Computed values

Sr2RhIrO6 (C2/m); r²SCAN; mean Bader basin volume (Sr) 14.6 Å³; mean Bader basin volume (Rh) 11.6 Å³; mean Bader basin volume (Ir) 12.2 Å³; mean Bader basin volume (O) 11.5 Å³
CsCdZnF6 (Imma); r²SCAN; formation energy -2.40 eV/atom
La2RhPdAs2O2 (P-4m2); r²SCAN; electrons per atom (filled shells, La 5d) 1.4; band centre from the Fermi level (filled shells, La 5d) -4.34 eV; electrons per atom (filled shells, La 4f) 0.2; band centre from the Fermi level (filled shells, La 4f) -3.54 eV; electrons per atom (filled shells, Rh 4d) 8.3; band centre from the Fermi level (filled shells, Rh 4d) -2.96 eV
Ni2PdNpO8 (Cmmm); r²SCAN+U; theoretical band gap with spin-orbit coupling 0.00 eV
SnGe5Si (R-3m); r²SCAN; magnetic moment 0.00 μB/atom
La2Ru2GaSn (Cm); r²SCAN; plasma frequency 3.15 eV; rms Fermi velocity 3.55 ×10⁵ m/s; resistivity times mean free path 18.8 ×10⁻¹⁶ Ω m²; lowest plasma frequency 2.63 eV; highest plasma frequency 3.69 eV; resistivity times mean free path along best axis 15.0 ×10⁻¹⁶ Ω m²
CuGaAl4 (I41/amd); r²SCAN; states at the Fermi level 0.26 per eV per atom
Na2AuSb (Cmcm); r²SCAN+rVV10; mean Bader basin volume (Na) 10.4 Å³; mean Bader basin volume (Au) 33.7 Å³; mean Bader basin volume (Sb) 45.9 Å³